DFT results

MgGeP2 (I-42d), Cr on Ge's site by the study of a defect (r2SCAN, against HSE06's band edges) → defect's formation energy in mid-gap, under the growth that favours it 1.55 eV
CrS₆Sb₂ (No. 12) by r2SCAN+rVV10 → quadrupole coupling size (Sb) 37.7 MHz, highest NQR line (Sb) 10.3 MHz
Tl2MoOF5 (I4mm) by hybrid DFT (HSE06) → calculated least direct gap 3.24 eV
GeO₈Zr₃ (No. 121), N on the O site, site 8i at 0.21 0.21 0.41, in the growth that favours it most by r2SCAN with HSE06 band edges (remark: further charges may be stable) → formation energy with Fermi level at valence band top (charge +3) -1.58 eV, formation energy with Fermi level at valence band top (charge +1) 1.19 eV, formation energy with Fermi level at valence band top (charge 0) 3.26 eV, formation energy with Fermi level at valence band top (charge -1) 5.04 eV
Hg₂Sr (No. 74) by DFT (r2SCAN) → reflectance (450 nm) 50 %, reflectance (550 nm) 50 %, reflectance (633 nm) 64 %, reflectance (650 nm) 64 %
BiO₄Te (No. 1), I on the Te site (3-fold site), 1 in 8 by OFR2 (remark: doubtful) → net spin moment of the cell 0.333 μB, largest spin moment on one atom 0.067 μB
Al₇N₈Sc (No. 8), n-type conduction by r2SCAN + spin-orbit coupling → highest power factor over relaxation time (300 K) 5.1 ×10¹⁰ W/(m K² s), highest power factor over relaxation time (600 K) 16 ×10¹⁰ W/(m K² s), highest power factor over relaxation time (900 K) 28 ×10¹⁰ W/(m K² s)
4H-CSi (No. 186), complex formed by Be on the Si site and O on the C site by hybrid DFT (HSE06) → net spin moment (charge 0) 0 μB
tetragonal PbTiO₃(100) with a rhombohedral SrCN₂(011̄2) overlayer by r2SCAN+rVV10 → work of separation 1.42 J/m², shortest distance across 2.11 Å, interface dipole -0.87 eV
FeRuScTa (No. 99) by DFT (r2SCAN) → unscreened plasma energy of free electrons 3.41 eV, least unscreened plasma energy over polarisations 2.84 eV, lowest plasmon 13.90 eV, sunlight absorbed by an opaque piece 46 %, daylight through a 10 nm film 19 %, width of hyperbolic range 0.00 eV
Y3Ir2Ge3 (Cmcm), Y 3d core level, reference: yttrium, in space group 194 by DFT (r2SCAN) → binding energy from the Fermi level 155.95 eV, binding energy shift 0.15 eV, initial state part of the shift -0.26 eV, screening part of the shift 0.40 eV
As₂₆Ga₂₇N (No. 1), vacant N site by r2SCAN with HSE06 band edges → transition level above valence band (+1/-1) 0.63 eV, transition level below conduction band (+1/-1) 0.44 eV
CuO₁₅V₆ (No. 1), share: 15 by HSE06 with 15% exact exchange → band gap by HSE06 with 15% exact exchange 0.00 eV
Cu₂Lu₂STe₃ (No. 5), on the lattice of Cu2In2STe3 by MACE-MPA-0 (machine-learned potential) (remark: without LO-TO splitting) → top optical phonon 317 cm-1
NbRuTa₄ (No. 123) by DFT (r2SCAN) → absorption of a small sphere in water (400 to 700 nm) 13 μm²/μm³, absorption of a small sphere in water (700 to 1350 nm) 3.9 μm²/μm³
Fm-3m Al(100) on P42/nmc ZrO2(001) by r2SCAN+rVV10 → shortest distance across 1.80 Å, interface dipole 0.468 eV